Computed values

As on C's site next to interstitial H in C (Fd-3m) was studied in HSE06 hybrid DFT (remark: shallow levels aren't counted), where its lowest stable charge equals 0 e. W on Hf's site next to Y on Hf's site in HfZrO4 (Pc) (an ordered alloy) was studied in HSE06 hybrid DFT (remark: some electrons of W_Hf–Y_Hf(-5) may be the host's own; W_Hf–Y_Hf(-5) may not be converged; shallow levels aren't counted), where its lowest stable charge equals -5 e.